Task: estimate the r2SCAN+rVV10 result for K2Pd2USe4 in C2/m (at 300 K).
Answer: percentage ratio of third-order to harmonic forces under classical thermal sampling 25, percentage share of four-phonon interactions in the scattering of heat-conducting phonons 10 and Wigner coherence term as a percentage of total κ_L 9

Q: What does DFT (r2SCAN) give for orthorhombic O₅Sm₂Ti (for T = 600 K)?
A: The percentage ratio of third-order to harmonic forces under classical thermal sampling is 20, the percentage share of four-phonon interactions in the scattering of heat-conducting phonons is 7 and the Wigner coherence term as a percentage of total κ_L is 20.

Q: What does r2SCAN+rVV10 give for Ga₂MgSe₄ in R3̄m (for T = 600 K)?
A: The percentage ratio of third-order to harmonic forces under classical thermal sampling is 26, the percentage share of four-phonon interactions in the scattering of heat-conducting phonons is 17 and the Wigner coherence term as a percentage of total κ_L is 3.

Task: estimate the r2SCAN+U result for BaNiO₈P₂ in P3̄ (for T = 600 K).
Answer: percentage ratio of third-order to harmonic forces under classical thermal sampling 20, percentage share of four-phonon interactions in the scattering of heat-conducting phonons 16 and Wigner coherence term as a percentage of total κ_L 19

Task: estimate the DFT (r2SCAN) result for Ga7AlAs8 in F-43m (at 300 K).
Answer: percentage ratio of third-order to harmonic forces under classical thermal sampling 16 and percentage share of four-phonon interactions in the scattering of heat-conducting phonons 9

Q: What does r2SCAN+rVV10 give for Ba₂Sb₂Sn in Cmc2₁ (for T = 600 K)?
A: The percentage ratio of third-order to harmonic forces under classical thermal sampling is 30, the percentage share of four-phonon interactions in the scattering of heat-conducting phonons is 11 and the Wigner coherence term as a percentage of total κ_L is 21.

Task: estimate the r2SCAN+rVV10 result for Mg₄MnSe₅ in I4̄ (for T = 300 K).
Answer: percentage ratio of third-order to harmonic forces under classical thermal sampling 22, percentage share of four-phonon interactions in the scattering of heat-conducting phonons 16 and Wigner coherence term as a percentage of total κ_L 1

Task: estimate the DFT (r2SCAN) result for Sr2ZrO4 in Pbam (at 600 K).
Answer: percentage ratio of third-order to harmonic forces under classical thermal sampling 22, percentage share of four-phonon interactions in the scattering of heat-conducting phonons 13 and Wigner coherence term as a percentage of total κ_L 17